Simulation summary

DFT (r2SCAN) gives full-Heusler Co₂MnSi a volume of the unit cell (Z = 4) of 174.1 Å³.
DFT (r2SCAN) gives Hf1 Pt2 (Cmcm) a volume of the unit cell (Z = 4) of 205.1 Å³.
DFT (r2SCAN) gives FeCoPt2 (P4/mmm) a volume of the unit cell of 54.60 Å³, a number of atoms in the cell of 4 and a volume per atom of 13.65 Å³.
PET-OMat-S (machine-learned potential) predicts that Ag1 Al5 Cu4 (C2/m) has a volume of the unit cell of 295.8 Å³ and a number of formula units Z of 2.
PET-OMat-S (machine-learned potential) gives Al1 N4 Sc1 Sn1 Zn1 (Pm) a volume of the unit cell of 105.6 Å³ and a number of atoms in the cell of 8.
SevenNet-l3i5 (machine-learned potential) predicts that Mg3 Te5 Zn2 (I4̄m2) has a volume of the unit cell (20 atoms) of 651.7 Å³ and a volume per atom of 32.58 Å³.
DFT-PBE predicts that B2 Mo2 Re1 (P4/mbm) has a volume of the unit cell (10 atoms) of 113.1 Å³.
DFT (r2SCAN) predicts that Ag3 Cu2 (R3̄m) has a volume of the unit cell (hexagonal axes, 15 atoms) of 226.8 Å³.